When RbAgRuF6 (P312) is calculated with r²SCAN shifted to the HSE06 gap, the refractive index at 589 nm (E ⊥ c) is 1.64 and the refractive index along the c axis at 589 nm is 1.52.